Formula & Space group & System & Method & Mg vacancy migration barrier along the lowest-energy path [eV] \\
\hline
Li2MgCl4 & Fd-3m & ion: Mg, by: vacancy, directions: 1 & r2SCAN+rVV10 (on a learned potential's structures, which DFT didn't relax again where its forces were small, with any size correction from that potential's own relaxations) & 0.50 \\